Simulation summary

With r2SCAN meta-GGA, we obtain for Th2SnN2S2 in R-3m a m_h* along the heaviest direction of 0.93 m₀, a density of states effective mass of holes m_dh of 0.64 m₀, a separation ΔE between the top valence band and the next lower band at the hole band edge of 1.74 eV and a minimum energy spacing between the highest and second-highest valence bands near the band edge of 1.19 eV.
Calculations on In2SeS in R3m, No. 160 with r2SCAN+rVV10 yield a m_h* along the heaviest direction of 1.95 m₀, a separation ΔE between the top valence band and the next lower band at the hole band edge of 0.99 eV, a minimum CB to CB+1 separation ΔE_min around the CBM of 1.80 eV, a minimum energy spacing between the highest and second-highest valence bands near the band edge of 0.90 eV and an average in-plane electron effective mass of 0.18 m₀.
With r2SCAN+D4, we obtain for NeAs2 in P63/mmc, No. 194 (remark: or more) a m_h* along the heaviest direction of 50 m₀.
With r2SCAN meta-GGA, we obtain for CdMgO2 in Fd-3m, No. 227 a m_h* along the heaviest direction of 2.18 m₀, a separation ΔE between the top valence band and the next lower band at the hole band edge of 0.00 eV, a minimum CB to CB+1 separation ΔE_min around the CBM of 3.36 eV and a minimum energy spacing between the highest and second-highest valence bands near the band edge of 0.00 eV.
Calculations on 1T-SnSe2 in P-3m1 with r2SCAN+rVV10 yield a m_h* along the heaviest direction of 1.07 m₀, a separation ΔE between the top valence band and the next lower band at the hole band edge of 0.46 eV, a minimum CB to CB+1 separation ΔE_min around the CBM of 3.47 eV and a minimum energy spacing between the highest and second-highest valence bands near the band edge of 0.00 eV.
Calculations on TlFeS2 in I-4m2 with r2SCAN+rVV10 (remark: or more) yield a m_h* along the heaviest direction of 50 m₀.
Calculations on needle-like HfSrSe3 with r2SCAN+rVV10 yield a m_h* along the heaviest direction of 1.23 m₀, a separation ΔE between the top valence band and the next lower band at the hole band edge of 0.28 eV, a minimum CB to CB+1 separation ΔE_min around the CBM of 0.07 eV, a minimum energy spacing between the highest and second-highest valence bands near the band edge of 0.12 eV, an energy separation between the CBM and the opposite-spin conduction band edge of 0.00 eV and an energy separation between the VBM and the opposite-spin valence band edge of 0.00 eV.
With r2SCAN+rVV10, we obtain for Ga2Cr4HfMg in P4/mmm, No. 123 a m_h* along the heaviest direction of 1.03 m₀, a separation ΔE between the top valence band and the next lower band at the hole band edge of 0.03 eV, a minimum CB to CB+1 separation ΔE_min around the CBM of 0.09 eV and a minimum energy spacing between the highest and second-highest valence bands near the band edge of 0.00 eV.
With r2SCAN meta-GGA, we obtain for Sr3(BO3)P in P63/mmc a m_h* along the heaviest direction of 12.13 m₀, a separation ΔE between the top valence band and the next lower band at the hole band edge of 0.65 eV, a minimum direct CB1–CB2 splitting near the CBM of 0.21 eV and a minimum energy spacing between the highest and second-highest valence bands near the band edge of 0.17 eV.
Calculations on In3AsSe3 in Cmc21, No. 36 with r2SCAN+rVV10 yield a m_h* along the heaviest direction of 4.88 m₀, a separation ΔE between the top valence band and the next lower band at the hole band edge of 0.20 eV, a minimum CB to CB+1 separation ΔE_min around the CBM of 1.00 eV and a minimum energy spacing between the highest and second-highest valence bands near the band edge of 0.12 eV.
Calculations on NaSH in P21/m with r2SCAN+rVV10 yield a m_h* along the heaviest direction of 2.54 m₀, a separation ΔE between the top valence band and the next lower band at the hole band edge of 0.06 eV, a minimum direct CB1–CB2 splitting near the CBM of 0.54 eV, a minimum energy spacing between the highest and second-highest valence bands near the band edge of 0.00 eV, an energy separation between the CBM and the opposite-spin conduction band edge of 0.00 eV and an energy separation between the VBM and the opposite-spin valence band edge of 0.00 eV.
With r2SCAN+rVV10, we obtain for SnCa3S4 in R3m, No. 160 a m_h* along the heaviest direction of 0.05 m₀, a minimum CB to CB+1 separation ΔE_min around the CBM of 0.00 eV, an energy separation between the CBM and the opposite-spin conduction band edge of 0.00 eV, an energy separation between the VBM and the opposite-spin valence band edge of 0.00 eV and a m*_max (electrons and holes, all directions) of 0.29 m₀.
With r2SCAN meta-GGA, we obtain for Ga2CdI2Br6 in P-3, No. 147 a m_h* along the heaviest direction of 32.16 m₀, a density of states effective mass of holes m_dh of 13.98 m₀, a separation ΔE between the top valence band and the next lower band at the hole band edge of 0.20 eV and a minimum energy spacing between the highest and second-highest valence bands near the band edge of 0.00 eV.
Calculations on Cd2SbI in I-42d, No. 122 with r2SCAN+rVV10 yield a m_h* along the heaviest direction of 0.98 m₀, a separation ΔE between the top valence band and the next lower band at the hole band edge of 0.26 eV, a minimum CB to CB+1 separation ΔE_min around the CBM of 1.51 eV, a minimum energy spacing between the highest and second-highest valence bands near the band edge of 0.00 eV, an energy separation between the CBM and the opposite-spin conduction band edge of 0.00 eV and an energy separation between the VBM and the opposite-spin valence band edge of 0.00 eV.
With r2SCAN+rVV10, we obtain for TlOBr in R-3m, No. 166 a m_h* along the heaviest direction of 35.913 m₀, a separation ΔE between the top valence band and the next lower band at the hole band edge of 0.00 eV and an average in-plane electron effective mass of 0.17 m₀.
With r2SCAN meta-GGA, we obtain for SnZrN2 in R3m, No. 160 a m_h* along the heaviest direction of 2.43 m₀, a separation ΔE between the top valence band and the next lower band at the hole band edge of 1.31 eV, a minimum CB to CB+1 separation ΔE_min around the CBM of 2.07 eV, a minimum energy spacing between the highest and second-highest valence bands near the band edge of 0.90 eV, an energy separation between the CBM and the opposite-spin conduction band edge of 0.00 eV and an energy separation between the VBM and the opposite-spin valence band edge of 0.00 eV.